DFT results

* LaAl in Cmcm: B3LYP cell volume V 443.4 Å³, number of formula units Z 8